Calculated properties

Crystal & Space group & Method & Result \\
\hline
rhombohedral Sc5Hf3O9N3 & R-3 & HSE06 & unit cell volume (hexagonal axes) 1464 Å³; number of formula units Z 6; volume per atom 12.20 Å³ \\
tetragonal RaAgSCl & P4/nmm & PBEsol & unit cell volume 203.2 Å³; number of atoms in the cell 8 \\
cubic Rb2AuInI6 & Fm-3m & WC & volume of the unit cell (Z = 4) 1597 Å³ \\
monoclinic C8H7AsO2 & P2_1 & rVV10 & cell volume 398.6 Å³; number of atoms in the cell 36 \\
AuSiAs & F-43m & LDA & unit cell volume (12 atoms) 229.4 Å³ \\
rock-salt CsBr & - & r2SCAN+rVV10 & volume of the conventional unit cell 376.8 Å³; number of atoms in the cell 8; volume per atom 47.10 Å³ \\
monoclinic MgIBr & P2_1/m & r2SCAN+rVV10 & cell volume V (Z = 2) 185.9 Å³ \\
Pt8Zr & I4/mmm & GFN1-xTB (tight binding) & unit-cell volume (18 atoms) 323.7 Å³; volume per atom 17.98 Å³ \\
monoclinic Tl2PbCeS4 & P2/m & r2SCAN+rVV10 & volume of the unit cell 218.6 Å³; number of atoms in the cell 8; volume per atom 27.33 Å³ \\
Eu2GdUO6 & Fm-3m & r2SCAN+U & conventional cell volume (Z = 4) 659.6 Å³; volume per atom 16.49 Å³ \\
ZnHgSeTe & R3m & rSCAN & unit cell volume (hexagonal axes) 348.1 Å³; number of formula units Z 3 \\
trigonal Cd4Zn4S7Se & P3m1 & LDA & unit cell volume 345.7 Å³; number of formula units Z 1 \\